Simulation summary

formula  space group  method  result
LuHfNbAl  Pmm2  PET-MAD-S 1.6 (machine-learned potential)  unit cell volume (4 atoms) 82.86 Å³
GaGd₄Hg₂Pt  Pmmm, orthorhombic  PBEsol  unit cell volume 187.4 Å³; number of formula units Z 1
C₂₃H₂₈NO₃P  P1, triclinic  r2SCAN+rVV10  volume of the unit cell 501.8 Å³; number of formula units Z 1
As₂FeNi  Pmn2₁, orthorhombic  r2SCAN  unit cell volume 113.0 Å³; number of atoms in the cell 8
In2Ga2PSbAs2  Pm  r2SCAN+SOC  unit-cell volume 210.6 Å³; number of formula units Z 1; volume per atom 26.32 Å³
AlCo₃Ge₂Mo₂W  Pm, monoclinic  r2SCAN  unit cell volume 119.1 Å³; number of formula units Z 1
SbReVO6  P21  PBE+U  unit cell volume (Z = 2) 245.0 Å³; volume per atom 13.61 Å³
SnGe3Si8  P3m1  PET-MAD-S 1.6 (machine-learned potential)  volume of the conventional unit cell 262.6 Å³; number of atoms in the cell 12
GeMgO₈Zn₅  Immm, orthorhombic  LDA  volume of the unit cell 298.1 Å³; number of formula units Z 2
Ga₂Ni₄ScZr  Amm2, orthorhombic  r2SCAN  unit cell volume (Z = 2) 229.0 Å³
AlMg₃  Fmmm, orthorhombic  MACE-MPA-0 (machine-learned potential)  conventional cell volume (16 atoms) 336.3 Å³
H₃La₃N₄  Fm3̄m, cubic  r2SCAN  cell volume (80 atoms) 1179 Å³